formula  symmetry  system  theory  result
RbRu2O5(OH)  Cm  j: 0.9, double counting: following, kelvin: 600  PBEsol+DMFT at 600 K with J = 0.9 eV, paramagnetic  DMFT bandgap E_g in the PM phase 0.8 eV; maximum single-axis long-lived local moment of the paramagnetic phase from DMFT 2.4 μB; largest instantaneous local magnetic moment along one axis from DMFT 2.72 μB
Pt2CoGa intermetallic  I4/mmm  double counting: fixed, kelvin: 600  PBEsol+DMFT at 600 K with a fixed double counting, paramagnetic  DMFT bandgap E_g in the PM phase 0.0 eV; maximum single-axis long-lived local moment of the paramagnetic phase from DMFT 1.7 μB; largest instantaneous local magnetic moment along one axis from DMFT 1.91 μB
cobalt niobium oxide Co2NbO6  P42/mnm  double counting: following, kelvin: 600  PBEsol+DMFT at 600 K, paramagnetic  DMFT bandgap E_g in the PM phase 0.0 eV; DMFT mass enhancement 1/Z 1.8; DMFT-calculated electronic heat capacity coefficient per f.u. 34.3 mJ/(mol K²); maximum single-axis long-lived local moment of the paramagnetic phase from DMFT 0.5 μB; largest instantaneous local magnetic moment along one axis from DMFT 1.35 μB
MnNi3Be2 intermetallic  P4/mmm  double counting: fixed, kelvin: 600  PBEsol+DMFT at 600 K with a fixed double counting, paramagnetic  DMFT bandgap E_g in the PM phase 0.0 eV; maximum single-axis long-lived local moment of the paramagnetic phase from DMFT 3.3 μB; largest instantaneous local magnetic moment along one axis from DMFT 3.52 μB
orthorhombic barium vanadium trisulfide  Cmc21  u: 7.0, double counting: following, kelvin: 600  PBEsol+DMFT at 600 K with U = 7 eV, paramagnetic  DMFT bandgap E_g in the PM phase 0.0 eV; DMFT mass enhancement 1/Z 3.2; DMFT-calculated electronic heat capacity coefficient per f.u. 38.7 mJ/(mol K²); maximum single-axis long-lived local moment of the paramagnetic phase from DMFT 0.9 μB; largest instantaneous local magnetic moment along one axis from DMFT 1.86 μB
lithium nickel hydride LiNiH2  R-3m  double counting: fixed, kelvin: 600  PBEsol+DMFT at 600 K with a fixed double counting, paramagnetic  DMFT bandgap E_g in the PM phase 0.0 eV; DMFT mass enhancement 1/Z 1.3; DMFT-calculated electronic heat capacity coefficient per f.u. 2.4 mJ/(mol K²); maximum single-axis long-lived local moment of the paramagnetic phase from DMFT 0.1 μB; largest instantaneous local magnetic moment along one axis from DMFT 0.95 μB
manganese nickel copper silicide Mn4Ni3Cu3Si2  P-6m2  double counting: fixed, kelvin: 600  PBEsol+DMFT at 600 K with a fixed double counting, paramagnetic  DMFT bandgap E_g in the PM phase 0.0 eV; maximum single-axis long-lived local moment of the paramagnetic phase from DMFT 3.6 μB; largest instantaneous local magnetic moment along one axis from DMFT 3.72 μB
vanadium nickel phosphide VNiP  P-62m  double counting: fixed, kelvin: 600  PBEsol+DMFT at 600 K with a fixed double counting, paramagnetic  DMFT bandgap E_g in the PM phase 0.0 eV; DMFT mass enhancement 1/Z 1.5; DMFT-calculated electronic heat capacity coefficient per f.u. 10.7 mJ/(mol K²); maximum single-axis long-lived local moment of the paramagnetic phase from DMFT 0.6 μB; largest instantaneous local magnetic moment along one axis from DMFT 1.98 μB
lanthanum manganese molybdenum oxide La2MnMoO6  P21/c  u: 4.9, double counting: following, kelvin: 600  PBEsol+DMFT at 600 K with U = 4.9 eV, paramagnetic  DMFT bandgap E_g in the PM phase 0.3 eV; maximum single-axis long-lived local moment of the paramagnetic phase from DMFT 4.7 μB; largest instantaneous local magnetic moment along one axis from DMFT 4.77 μB
sodium iron oxide NaFe2O4  P-1  double counting: following, kelvin: 600  PBEsol+DMFT at 600 K, paramagnetic  DMFT bandgap E_g in the PM phase 1.2 eV; maximum single-axis long-lived local moment of the paramagnetic phase from DMFT 4.7 μB; largest instantaneous local magnetic moment along one axis from DMFT 4.70 μB
MoOCl2  C2/m  double counting: following, kelvin: 600  PBEsol+DMFT at 600 K, paramagnetic  DMFT bandgap E_g in the PM phase 0.0 eV; DMFT mass enhancement 1/Z 1.3; DMFT-calculated electronic heat capacity coefficient per f.u. 5.2 mJ/(mol K²); maximum single-axis long-lived local moment of the paramagnetic phase from DMFT 0.2 μB; largest instantaneous local magnetic moment along one axis from DMFT 1.70 μB
vanadium nickel antimonide VNiSb  F-43m  double counting: fixed, kelvin: 600  PBEsol+DMFT at 600 K with a fixed double counting, paramagnetic  DMFT bandgap E_g in the PM phase 0.0 eV; DMFT mass enhancement 1/Z 3.3; DMFT-calculated electronic heat capacity coefficient per f.u. 101.6 mJ/(mol K²); maximum single-axis long-lived local moment of the paramagnetic phase from DMFT 2.1 μB; largest instantaneous local magnetic moment along one axis from DMFT 2.68 μB